{"formula": "TaMo₂", "sg": "P4/mmm, #123", "xc": "r²SCAN", "elastic constant (C11) [GPa]": 447, "elastic constant (C12) [GPa]": 159, "elastic constant (C13) [GPa]": 155, "elastic constant (C33) [GPa]": 444, "elastic constant (C44) [GPa]": 87.4, "elastic constant (C66) [GPa]": 85.9}
{"formula": "Pb₂MgUO₆", "sg": "P2₁/c, #14", "xc": "r²SCAN", "elastic constant (C46) [GPa]": 4.9}
{"formula": "Ti₂Pd₃Cu₂", "sg": "C2/m, #12", "xc": "r²SCAN", "elastic constant (C11) [GPa]": 285, "elastic constant (C12) [GPa]": 138, "elastic constant (C13) [GPa]": 118, "elastic constant (C22) [GPa]": 225, "elastic constant (C23) [GPa]": 172, "elastic constant (C33) [GPa]": 219}
{"formula": "C13H5Cl4N2S", "sg": "P-1", "xc": "r²SCAN+rVV10", "elastic constant (C45) [GPa]": -0.1, "elastic constant (C46) [GPa]": -0.6, "elastic constant (C56) [GPa]": -0.3}
{"formula": "InCr₂VO₆", "sg": "R3, #146", "xc": "r²SCAN+U", "elastic constant (C15) [GPa]": 5.4}
{"formula": "ZrCoNi", "sg": "Imma", "xc": "r²SCAN", "elastic constant (C11) [GPa]": 240, "elastic constant (C12) [GPa]": 113, "elastic constant (C13) [GPa]": 119, "elastic constant (C22) [GPa]": 303, "elastic constant (C23) [GPa]": 132, "elastic constant (C33) [GPa]": 225}
{"formula": "YPt2Ge", "sg": "Cmcm", "xc": "r²SCAN", "elastic constant (C11) [GPa]": 203, "elastic constant (C12) [GPa]": 137, "elastic constant (C13) [GPa]": 130, "elastic constant (C22) [GPa]": 208, "elastic constant (C23) [GPa]": 82.5, "elastic constant (C33) [GPa]": 315}
{"formula": "CaGa2Se2S2", "sg": "Cccm", "xc": "r²SCAN", "elastic constant (C44) [GPa]": 3.1, "elastic constant (C55) [GPa]": 17.6, "elastic constant (C66) [GPa]": 27.9}